MACE-MPA-0 (machine-learned potential) predicts that HfZrS4 (P21/m) has a cell volume V (12 atoms) of 246.9 Å³.
PET-OMat-S (machine-learned potential) predicts that Fe4CoNiSn6 (Immm) has a unit cell volume of 425.4 Å³, a number of formula units Z of 2 and a volume per atom of 17.72 Å³.
PET-MAD-S 1.6 (machine-learned potential) predicts that InGaTeS5 (P1) has a cell volume (8 atoms) of 221.0 Å³.
r²SCAN predicts that TaVO4 (Cmmm) has a unit cell volume (Z = 2) of 133.3 Å³.
r2SCAN+rVV10 gives Ta₄Ni₂₀Po₃TeSe₄ (Amm2, orthorhombic) a unit cell volume of 1023 Å³ and a number of atoms in the cell of 64.
PET-MAD-S 1.6 (machine-learned potential) predicts that FrRb₂Ag₃As₂ (R-3m, rhombohedral) has a cell volume V (hexagonal axes) of 763.0 Å³ and a number of atoms in the cell of 24.
r2SCAN+U gives LaTi₃O₇ (P2₁/m, monoclinic) a unit cell volume of 264.2 Å³ and a number of atoms in the cell of 22.
PBEsol gives Cd₅ZnTe₆ (P3m1, trigonal) a unit cell volume (Z = 1) of 397.3 Å³.
r²SCAN predicts that SrCuP (P6₃/mmc, hexagonal) has a unit cell volume of 124.2 Å³ and a number of atoms in the cell of 6.
PET-OMAD-S (machine-learned potential) gives LiMgLaPd2 (I-4m2) a unit cell volume of 199.2 Å³ and a number of atoms in the cell of 10.
SevenNet-0 (machine-learned potential) predicts that Ag₆SbAsO₈ (P23, cubic) has a cell volume V of 249.2 Å³ and a number of atoms in the cell of 16.
HSE06 gives hexagonal La2O3 (P-3m1) a unit cell volume of 81.48 Å³ and a number of formula units Z of 1.
revTPSS predicts that YCrO₄ (I4₁/amd, tetragonal) has a volume of the conventional unit cell (24 atoms) of 319.4 Å³ and a volume per atom of 13.31 Å³.
r²SCAN gives RbGd(SeO₄)₂ (C2/m, monoclinic) a unit cell volume (Z = 2) of 449.5 Å³ and a volume per atom of 18.73 Å³.
r²SCAN predicts that K₂AgIO₆ (Cmmm, orthorhombic) has a unit cell volume of 289.6 Å³ and a number of formula units Z of 2.
rigid-ion Morse (force field) predicts that BaCaSn₂O₆ (R32, rhombohedral) has a unit-cell volume (hexagonal axes, 30 atoms) of 401.4 Å³.
PBEsol gives Mn₂P (P6₃/mmc, hexagonal) (remark: doubtful: it relaxed to a cell whose proportions differ from the given one's by over 8%) a cell volume V (6 atoms) of 65.35 Å³.
PBEsol gives La₁₇ScZn₁₈Si₁₈ (P-62m, hexagonal) a volume of the unit cell of 1162 Å³ and a number of atoms in the cell of 54.
LDA gives delta-TiN a unit cell volume of 72.60 Å³ and a number of formula units Z of 4.
PBEsol gives TaMo6 (Fmmm) a unit-cell volume (28 atoms) of 437.2 Å³.
r2SCAN+U gives SrCuMn₂O₅ (P2/c, monoclinic) a cell volume of 415.4 Å³ and a number of atoms in the cell of 36.
PBE gives ordered Hf₀.₅Zr₀.₅N (Pmmn, orthorhombic) a volume of the unit cell of 96.11 Å³ and a number of atoms in the cell of 8.
PBEsol+D3(BJ) predicts that SrCuSeF (P4/nmm, tetragonal) has a unit cell volume of 135.5 Å³, a number of formula units Z of 2 and a volume per atom of 16.93 Å³.
r²SCAN gives BaRhTeO₆ (P312, trigonal) a unit cell volume (9 atoms) of 137.7 Å³.
PBE gives Ni₃Be₄B₃ (P6₃mc, hexagonal) a volume of the conventional unit cell of 164.4 Å³ and a number of atoms in the cell of 20.
HSE06 predicts that Cu₂HgSnSe₃S (Cm, monoclinic) has a cell volume of 384.8 Å³ and a number of formula units Z of 2.
r²SCAN predicts that Sr₅PtC₂S₂ (Cm, monoclinic) has a unit cell volume (Z = 2) of 566.8 Å³ and a volume per atom of 28.34 Å³.
GFN1-xTB (tight binding) gives Nb₈Co (I4/mmm, tetragonal) a volume of the conventional unit cell of 326.8 Å³ and a number of atoms in the cell of 18.
MACE-MPA-0 (machine-learned potential) predicts that Mg₂ZrTiO₆ (P4/mmm, tetragonal) has a volume of the conventional unit cell of 127.2 Å³, a number of formula units Z of 1 and a volume per atom of 12.72 Å³.
PET-OMat-S (machine-learned potential) predicts that MgCdTe₂ (P4/mmm, tetragonal) has a unit cell volume of 111.7 Å³ and a number of formula units Z of 1.
WC predicts that TaRh (Pmma, orthorhombic) has a unit-cell volume (Z = 2) of 62.38 Å³.
PBEsol predicts that Al3BP2As2 (Pmm2) has a conventional cell volume (Z = 1) of 153.8 Å³.